WC gives FePt2Cu in P4/mmm (remark: not the ground state) a net magnetic moment per formula unit of 3.95 μB.
r²SCAN predicts that KNaCoN in Pmmm has a net magnetic moment per formula unit of 0.00 μB.
GGA-PBEsol gives CoNi$_{2}$Zn in P4/mmm (remark: other calculations of this phase find no net moment) a net magnetic moment per formula unit of 2.44 μB.
GGA-PBE predicts that KClO$_{4}$ in P-4 has a net magnetic moment per formula unit of 0.00 μB.
r²SCAN gives AlIr$_{2}$O$_{6}$ in P321 a net magnetic moment per formula unit of 0.00 μB.
GGA-PBE gives Sc$_{5}$Si$_{3}$ in I4/mcm a net magnetic moment per formula unit of 0.61 μB.
PBE0 gives monoclinic NiWO$_{4}$ (remark: in its own antiferromagnetic order) a net magnetic moment per formula unit of 0.00 μB.
GGA-PBE predicts that Sc6Ni16Ge7 in Fm-3m has a net magnetic moment per formula unit of 0.00 μB.
r²SCAN predicts that Sc5Ti2B8C2H2 in R3m has a net magnetic moment per formula unit of 0.00 μB.
r²SCAN gives CaZnPb in P6$_{3}$/mmc a net magnetic moment per formula unit of 0.00 μB.
HSE predicts that CuGaGeSiAs2P2 in P1 has a net magnetic moment per formula unit of 0.00 μB.
r²SCAN predicts that Cs$_{3}$Ta(O$_{2}$)$_{4}$ in I-42m has a net magnetic moment per formula unit of 0.00 μB.